Calculated properties

[r2SCAN] Sc5Ni2Te (I4/mcm, #140): intensity reflection coefficient at 450 nm = 44 %, intensity reflection coefficient at 550 nm = 45 %, intensity reflection coefficient at 633 nm = 50 %, intensity reflection coefficient at 650 nm = 51 %